According to r2SCAN+U, harmonic, NdCu3Al4O12 (space group Im-3) has a ratio of upper to lower edge of the lowest phonon band gap (r2SCAN+U, 1 if no gap) of 1, a phonon zero-point energy EZP from r2SCAN with a Hubbard U correction of 80.6 meV atom⁻¹ and a phonon entropy at 298 K calculated with r²SCAN+U of 268 J/(mol K).
At the PBEsol+DMFT level, TaMoGe2Si2 (space group Amm2) shows a Sommerfeld parameter γ of 4.110 mJ/(mol K²).
At the r2SCAN+rVV10 level, glassy AlHfSiYOx (Al:Hf:Si:Y = 54:26:12:8) (remark: a learned potential made the glass) shows a phonon entropy at room temperature of 1.90 k_B per atom and a zero-point energy (ZPE) of 83.6 meV atom⁻¹.
At the r²SCAN level, SrCa2Ga (space group Cmcm) shows an E_hull of 26 meV atom⁻¹, a cohesion energy of 2.48 eV atom⁻¹, a DOS at the Fermi level of 0.34 per eV per atom, a γ_bare of 3.24 mJ/(mol K²) and a theoretical density of 2.78 g/cm^3.
At the r²SCAN level, KNbS2 (space group P63/mmc) shows a heat capacity at constant volume (50 K) of 16.0 J/(mol K), a heat capacity at constant volume (100 K) of 46.4 J/(mol K), a heat capacity at constant volume (200 K) of 78.4 J/(mol K), a heat capacity at constant volume (298 K) of 88.8 J/(mol K), a heat capacity at constant volume (600 K) of 96.8 J/(mol K) and a heat capacity at constant volume (1000 K) of 98.8 J/(mol K).
At the r²SCAN level, Nb2As (space group Pnma) shows an E_hull of 55 meV atom⁻¹, a cohesion energy of 5.83 eV atom⁻¹, a DOS at the Fermi level of 0.52 per eV per atom, a γ_bare of 3.69 mJ/(mol K²) and a theoretical density of 8.48 g/cm^3.
At the r²SCAN level, AgRuO3 (space group R-3) shows a heat capacity at constant volume (50 K) of 24.5 J/(mol K), a heat capacity at constant volume (100 K) of 47.5 J/(mol K), a heat capacity at constant volume (200 K) of 81.5 J/(mol K), a heat capacity at constant volume (298 K) of 99.5 J/(mol K), a heat capacity at constant volume (600 K) of 117.0 J/(mol K) and a heat capacity at constant volume (1000 K) of 122.0 J/(mol K).
According to a learned potential, quasi-harmonic to first order, at constant pressure, without any electrons' part, on a structure that the potential relaxed and DFT didn't, HfSi2O6 (space group C2/c) has a constant-pressure heat capacity at room temperature from a machine-learning potential of 143.1 J/(mol K).
At the r²SCAN level, MgCdS2 (space group P3m1) shows a heat capacity at constant volume (50 K) of 25.6 J/(mol K), a heat capacity at constant volume (100 K) of 51.6 J/(mol K), a heat capacity at constant volume (200 K) of 80.4 J/(mol K), a heat capacity at constant volume (298 K) of 90.0 J/(mol K), a heat capacity at constant volume (600 K) of 97.2 J/(mol K) and a heat capacity at constant volume (1000 K) of 98.8 J/(mol K).
At the r²SCAN level, SrLaGa (space group Pnma) shows an E_hull of 8 meV atom⁻¹, a cohesion energy of 3.31 eV atom⁻¹, a DOS at the Fermi level of 0.08 per eV per atom, a γ_bare of 0.57 mJ/(mol K²) and a theoretical density of 4.97 g/cm^3.
At the r²SCAN level, SrIn2Sn2 (space group I4/mmm) shows an E_hull of 97 meV atom⁻¹, a cohesion energy of 2.91 eV atom⁻¹, a DOS at the Fermi level of 0.45 per eV per atom, a γ_bare of 5.35 mJ/(mol K²), a theoretical density of 5.98 g/cm^3 and a formation energy E_f calculated with spin–orbit coupling (SOC) of -0.293 eV atom⁻¹.
In experiments on Ni2P (P-62m), the density is 7.33 g/cm³ (300 K). At the r²SCAN level, Fe2P-type dinickel phosphide (Ni2P) shows an E_hull of 33 meV atom⁻¹, a cohesion energy of 4.72 eV atom⁻¹, a DOS at the Fermi level of 0.64 per eV per atom, a γ_bare of 4.53 mJ/(mol K²) and a theoretical density of 7.54 g/cm^3.
According to r²SCAN, HfTaAl6 (space group P4/mmm) has an E_hull of 8 meV atom⁻¹, a cohesion energy of 4.88 eV atom⁻¹, a DOS at the Fermi level of 0.20 per eV per atom, a γ_bare of 3.76 mJ/(mol K²), a theoretical density of 6.64 g/cm^3 and a formation energy E_f calculated with spin–orbit coupling (SOC) of -0.395 eV atom⁻¹.
Experimentally, MgSiO3 (P21/c) has a standard entropy of 67.8 J/(mol K) (clinoenstatite, 298.15 K, calorimetry). At the r²SCAN level, clinoenstatite (MgSiO3) (space group P21/c) shows a phonon entropy at 50 K of 1.5 J/(mol K), a phonon entropy at 100 K of 10.0 J/(mol K), a phonon entropy at 200 K of 37.0 J/(mol K), a phonon entropy at 298 K of 65.0 J/(mol K), a phonon entropy at 600 K of 131.5 J/(mol K) and a phonon entropy at 1000 K of 190.0 J/(mol K).
At the PBEsol+DMFT level, BaRh2O6 (space group P-31m) shows a Sommerfeld parameter γ of 9.045 mJ/(mol K²).
According to PBEsol+DMFT, Ti2H3Br3 (space group Amm2) has a Sommerfeld parameter γ of 30.320 mJ/(mol K²).